Calculated properties

## Ti3Nb3Sn2 (Pmm2)
r²SCAN results
magnon bandwidth: 336 meV